Within r2SCAN+rVV10, C18H24N2O4 [P-1] is found to have a unit cell volume of 408.0 Å³ and a number of formula units Z of 1.
Within r2SCAN, NaGdRuH₆ [F4̄3m] is found to have a unit cell volume of 349.0 Å³ and a number of formula units Z of 4.
TiNbCu₆ [P4/mmm] was studied in r2SCAN, where its unit cell volume equals 102.9 Å³, its number of atoms in the cell equals 8 and its volume per atom equals 12.86 Å³.
Within PET-OMAD-S (machine-learned potential), spinel cadmium aluminum selenide is found to have a unit cell volume (Z = 8) of 1265 Å³ and a volume per atom of 22.58 Å³.